{"formula": "CrBaS2O8", "sg": "R-3", "xc": "MACE-MPA-0 (machine-learned potential)", "volume of the unit cell (hexagonal axes) [Å³]": 501.2, "number of atoms in the cell": 36}
{"formula": "CuCd2P2O8", "sg": "P21/c", "xc": "r2SCAN+U", "unit-cell volume [Å³]": 623.0, "number of formula units Z": 4}
{"formula": "ZnIr2V", "sg": "P4/mmm", "xc": "LDA", "unit cell volume (4 atoms) [Å³]": 52.85, "volume per atom [Å³]": 13.21}
{"formula": "CuK5Sb2", "sg": "R-3m", "xc": "PBEsol", "unit cell volume (hexagonal axes) [Å³]": 836.7, "number of formula units Z": 3}
{"formula": "Mg2Ho3P4", "sg": "R-3m", "xc": "r2SCAN", "conventional cell volume (hexagonal axes) [Å³]": 571.0, "number of atoms in the cell": 27, "volume per atom [Å³]": 21.15}
{"formula": "CoSc3N", "sg": "Pm-3m", "xc": "SCAN", "remark": "doubtful", "unit-cell volume (5 atoms) [Å³]": 83.24}
{"formula": "NiPdGe2", "sg": "Pmn21", "xc": "PBE", "conventional cell volume [Å³]": 122.0, "number of atoms in the cell": 8, "volume per atom [Å³]": 15.25}
{"formula": "Al4NbEr", "sg": "F-43m", "xc": "r2SCAN", "unit cell volume [Å³]": 419.8, "number of formula units Z": 4, "volume per atom [Å³]": 17.49}
{"formula": "CoTiNi2Ge4", "sg": "Pm", "xc": "PBE", "cell volume V [Å³]": 118.6, "number of formula units Z": 1}
{"formula": "Al3FeO6", "sg": "P-6m2", "xc": "r2SCAN+rVV10", "unit-cell volume [Å³]": 94.50, "number of formula units Z": 1}
{"formula": "Pb2ZrTiO6", "sg": "I4mm", "xc": "PET-OMAD-S (machine-learned potential)", "cell volume (20 atoms) [Å³]": 266.4}
{"formula": "C5H16N2O10Te2V2", "sg": "P-1", "xc": "r2SCAN+U+rVV10", "volume of the conventional unit cell [Å³]": 743.7, "number of formula units Z": 2, "volume per atom [Å³]": 10.05}
{"formula": "TiHfPb2O6", "sg": "P4/mmm", "xc": "LDA", "unit cell volume [Å³]": 127.1, "number of formula units Z": 1}
{"formula": "calcium trisulfide", "sg": "P-421m", "xc": "PBEsol", "cell volume V (Z = 2) [Å³]": 154.6, "volume per atom [Å³]": 19.32}
{"formula": "1T-NiTe2", "sg": "P-3m1", "xc": "PBEsol", "volume of the unit cell [Å³]": 65.35, "number of formula units Z": 1}
{"formula": "VMnAgF6", "sg": "C2", "xc": "PBE+U", "unit cell volume (54 atoms) [Å³]": 801.4}